Computed values

Within r2SCAN+rVV10, a-Si0.81La0.19O1.905 (remark: a learned potential made the glass) is found to have a mass density of 3.137 g cm⁻³, a Young's modulus E of 65.886 GPa, a mean number of nearest neighbours around a cation of 4.515, an average bond length of 1.874 Å and an E_form of -3.113 eV/atom.

Within r2SCAN meta-GGA, KHg2AlTe4 [I222] is found to have a ρ of 5.51 g cm⁻³, a signed distance to the hull of all other phases (positive above) of 19 meV atom⁻¹ and a cohesive energy (E_coh) of 2.37 eV/atom.

cobaltic fluoride [C2/c] was studied in r2SCAN+U, where its ρ equals 4.01 g cm⁻³. As measured, CoF3 (phase not stated) has a density of 3.88 g/cm³ (hexagonal crystals).

Within r2SCAN+rVV10, a-In0.17As0.29Se0.54 (remark: a learned potential made the glass) is found to have a mass density of 4.943 g cm⁻³, a Young's modulus E of 23.375 GPa, an average atomic coordination of 3.053, an average bond length of 2.582 Å and an E_form of -0.250 eV/atom.

Within r2SCAN+rVV10, Mg8Ru5Os3B32 [Pmm2] is found to have a ρ of 5.97 g cm⁻³, a signed distance to the hull of all other phases (positive above) of 59 meV atom⁻¹, a cohesive energy (E_coh) of 5.92 eV/atom and a density of states at the Fermi energy of 0.26 per eV per atom.

Within r2SCAN meta-GGA, Sc6Ge [C2/m] is found to have a ρ of 3.46 g cm⁻³, a signed distance to the hull of all other phases (positive above) of 68 meV atom⁻¹, a cohesive energy (E_coh) of 4.29 eV/atom and a density of states at the Fermi energy of 0.70 per eV per atom.

Within r2SCAN meta-GGA, Na2ZnO2 [P2_1/c] is found to have a ρ of 3.68 g cm⁻³, a signed distance to the hull of all other phases (positive above) of -4 meV atom⁻¹ and a cohesive energy (E_coh) of 3.40 eV/atom.

Within r2SCAN+U, CrRuO4 [C2/m] is found to have a ρ of 5.95 g cm⁻³, a signed distance to the hull of all other phases (positive above) of 6 meV atom⁻¹ and a density of states at the Fermi energy of 0.33 per eV per atom.

Y2Sc2Zr2BeB11 [Pm] (no spin) was studied in r2SCAN meta-GGA, where its ρ equals 4.82 g cm⁻³ and its density of states at the Fermi energy equals 0.284 per eV per atom.

Within HSE06 hybrid DFT, CuPt2S4 [Fd-3m] (no spin) is found to have a ρ of 7.80 g cm⁻³.

Within r2SCAN meta-GGA, Ti0.63Al0.28P0.09 metallic glass (remark: a learned potential made the glass) is found to have a mass density of 4.125 g cm⁻³, an average atomic coordination of 12.057, an average bond length of 2.844 Å and an E_form of -0.378 eV/atom.

Within r2SCAN meta-GGA, Ni0.44Pt0.31B0.18P0.07 metallic glass (remark: a learned potential made the glass) is found to have a mass density of 12.8 g cm⁻³.

amorphous As28Si16Se56 was studied in a learned potential, where its mass density equals 3.640 g cm⁻³, its number of atoms per unit volume equals 31.453 atoms/nm³ and its average coordination number Z equals 2.608.

YGa6 [P4/nbm] was studied in r2SCAN meta-GGA, where its ρ equals 6.38 g cm⁻³, its signed distance to the hull of all other phases (positive above) equals -8 meV atom⁻¹, its cohesive energy (E_coh) equals 3.37 eV/atom and its density of states at the Fermi energy equals 0.14 per eV per atom.

Sn3SSe3Te2 [P3m1] (P3m1 order with 12% unlike pairs) was studied in r2SCAN+D3(BJ), where its ρ equals 5.863 g cm⁻³, its nearest-neighbor distance averaged over all atoms equals 2.751 Å, its a-axis length equals 3.887 Å and its lattice parameter c equals 38.11 Å.

LiHgAsO4 [Cmcm] was studied in r2SCAN meta-GGA, where its ρ equals 6.42 g cm⁻³, its signed distance to the hull of all other phases (positive above) equals 51 meV atom⁻¹ and its cohesive energy (E_coh) equals 3.65 eV/atom.

Mg3In2Si3 [Immm] was studied in r2SCAN meta-GGA, where its ρ equals 4.061 g cm⁻³, its nearest-neighbor distance averaged over all atoms equals 2.790 Å, its a-axis length equals 3.645 Å, its unit cell dimension b equals 4.342 Å, its lattice parameter c equals 19.99 Å and its mean distance d_avg of the 12 nearest atoms from the Si site equals 2.957 Å.

Within r2SCAN+rVV10, amorphous In74Si20Ga6 oxide (remark: a learned potential made the glass) is found to have a mass density of 5.909 g cm⁻³, a Young's modulus E of 94.523 GPa, a mean number of nearest neighbours around a cation of 5.152, an average bond length of 2.056 Å and an E_form of -2.063 eV/atom.

Within r2SCAN meta-GGA, AlRh [I4_1/amd] is found to have a ρ of 7.860 g cm⁻³, a nearest-neighbor distance averaged over all atoms of 2.533 Å, an a-axis length of 3.583 Å, a lattice parameter c of 8.551 Å and a mean distance d_avg of the 12 nearest atoms from the Rh site of 2.704 Å. Experiment gives AlRh (Pm-3m) a density of 8.1 g/cm³ (X-ray).

Within r2SCAN meta-GGA, β-tellurium(VI) oxide is found to have a ρ of 6.32 g cm⁻³, a signed distance to the hull of all other phases (positive above) of -52 meV atom⁻¹ and a cohesive energy (E_coh) of 3.63 eV/atom. Measurements on it find a density of 5.07 g/cm³.

Within r2SCAN meta-GGA, ScTi8B18 [P6/mmm] is found to have a ρ of 4.42 g cm⁻³, a signed distance to the hull of all other phases (positive above) of 1 meV atom⁻¹, a cohesive energy (E_coh) of 6.75 eV/atom and a density of states at the Fermi energy of 0.10 per eV per atom.

Within r2SCAN meta-GGA, YPdRuO5 [C2/m] is found to have a ρ of 5.51 g cm⁻³, a signed distance to the hull of all other phases (positive above) of 329 meV atom⁻¹, a cohesive energy (E_coh) of 5.14 eV/atom and a density of states at the Fermi energy of 0.13 per eV per atom.

SiBCP [R3m] was studied in r2SCAN meta-GGA, where its ρ equals 3.02 g cm⁻³, its signed distance to the hull of all other phases (positive above) equals 117 meV atom⁻¹ and its cohesive energy (E_coh) equals 5.74 eV/atom.

Within r2SCAN+rVV10, a-Al0.55Si0.29Na0.16O1.485 (remark: a learned potential made the glass) is found to have a mass density of 2.63 g cm⁻³.

Within r2SCAN meta-GGA, ZnAlSbTe [R3m] is found to have a ρ of 4.88 g cm⁻³, a signed distance to the hull of all other phases (positive above) of 9 meV atom⁻¹ and a cohesive energy (E_coh) of 2.88 eV/atom.

Within r2SCAN meta-GGA, Ba3Zr2O6 [I4/mmm] is found to have a ρ of 5.96 g cm⁻³, a signed distance to the hull of all other phases (positive above) of 102 meV atom⁻¹, a cohesive energy (E_coh) of 6.31 eV/atom and a density of states at the Fermi energy of 0.10 per eV per atom.

Within r2SCAN meta-GGA, PbPdF6 [R-3] is found to have a ρ of 5.75 g cm⁻³, a signed distance to the hull of all other phases (positive above) of 23 meV atom⁻¹ and a cohesive energy (E_coh) of 3.44 eV/atom.

Within r2SCAN+rVV10, CsKIn2Sb8 [P2] is found to have a ρ of 4.95 g cm⁻³, a signed distance to the hull of all other phases (positive above) of 46 meV atom⁻¹ and a cohesive energy (E_coh) of 2.71 eV/atom.

Within r2SCAN meta-GGA, Y4MgIr [F-43m] is found to have a ρ of 5.79 g cm⁻³, a signed distance to the hull of all other phases (positive above) of 1 meV atom⁻¹, a cohesive energy (E_coh) of 4.66 eV/atom and a density of states at the Fermi energy of 1.02 per eV per atom.

Within r2SCAN+rVV10, Rb2ZrI4Br2 [I4/mmm] is found to have a ρ of 4.38 g cm⁻³.

Within r2SCAN meta-GGA, sodium hexafluoronickelate(III) [P2_1/c] is found to have a ρ of 3.34 g cm⁻³ and a cohesive energy (E_coh) of 3.93 eV/atom.

TiVPd10 [C2/m] was studied in r2SCAN meta-GGA, where its ρ equals 10.86 g cm⁻³, its nearest-neighbor distance averaged over all atoms equals 2.709 Å, its a-axis length equals 7.796 Å, its unit cell dimension b equals 7.853 Å, its lattice parameter c equals 6.126 Å and its conventional unit-cell parameter β equals 108.6 degrees.